Computed values

## Sc₃CuAl₃Ge₂ (space group P6̄2m)
r2SCAN meta-GGA results
heat of formation: -0.68 eV per atom

## Co6BP (space group C2)
r2SCAN meta-GGA results
heat of formation: -0.17 eV per atom

## BaFeIrO₆ (space group P312)
r2SCAN+U results
heat of formation: -1.57 eV per atom

## C₉H₁₂N₄O (space group P2₁)
r2SCAN+rVV10 results
heat of formation: -0.15 eV per atom

## Sc₂(CN₂)₃ (scandium carbodiimide) (space group R3̄c)
r2SCAN meta-GGA results
heat of formation: -0.86 eV per atom

## Cu₂Ag₃Au₂ (space group Cmmm)
r2SCAN meta-GGA results
heat of formation: -0.02 eV per atom

## BaCu₂As₂ (space group I4/mmm)
r2SCAN meta-GGA results
heat of formation: -0.61 eV per atom

## DyCu₄In (space group F4̄3m)
r2SCAN meta-GGA results
heat of formation: -0.32 eV per atom

## KCd₂Ge₂ (space group I4/mmm)
r2SCAN meta-GGA results
heat of formation: -0.14 eV per atom

## BaCa₅Ag₆ (space group Cmmm)
r2SCAN meta-GGA results
heat of formation: -0.25 eV per atom

## CaGaAl (space group C2/m)
r2SCAN meta-GGA results
heat of formation: -0.47 eV per atom

## RhAg (space group Pm3̄m)
DFT (PBEsol) results
heat of formation: 0.48 eV per atom

## In₅PAs₄ (space group I4/mmm)
r2SCAN meta-GGA results
heat of formation: -0.14 eV per atom

## La2ZnGa (space group P4/mmm)
r2SCAN meta-GGA results
heat of formation: -0.48 eV per atom

## Al₅PSb₄ (space group I4̄)
r2SCAN meta-GGA results
heat of formation: -0.33 eV per atom

## Li₈PdO₆ (space group R3̄)
r2SCAN meta-GGA results
heat of formation: -1.76 eV per atom

## α-cerium dicarbide
r2SCAN meta-GGA results
heat of formation: -0.31 eV per atom
measured: formation enthalpy = -97.1 kJ/mol (tetragonal, 298 K)

## KMgCo₂Cl₈ (space group P1̄)
r2SCAN+U+rVV10 results
heat of formation: -1.36 eV per atom

## GdV₃O₉ (space group P2₁/m)
r2SCAN+rVV10 results
heat of formation: -2.78 eV per atom

## LaCo₂Ga₅ (space group Immm)
BEEF-vdW results
remark: doubtful: it includes the strain energy of another functional's geometry
heat of formation: -0.41 eV per atom

## Ba₂AlSnP (space group P2₁/m)
SG4 results
heat of formation: -0.73 eV per atom

## LiYb₂Cl₅ (space group C2/c)
r2SCAN+rVV10 results
heat of formation: -2.55 eV per atom

## CaTiO₃ (calcium titanate) (space group P4mm)
r2SCAN meta-GGA results
heat of formation: -3.39 eV per atom
measured: CaTiO3 (perovskite, Pnma): formation enthalpy = -3.4423 eV/atom (298.15 K)

## Y₃In₄Ge (space group I4/mcm)
r2SCAN meta-GGA results
heat of formation: -0.65 eV per atom